First-principles data

PuPt (Cmcm, no. 63); DFT (r2SCAN); ρλ along the worst axis: 32.6 ×10⁻¹⁶ Ω m²
LaIrBr (P-3m1, no. 164); r²SCAN+rVV10; ρλ along the worst axis: 709 ×10⁻¹⁶ Ω m²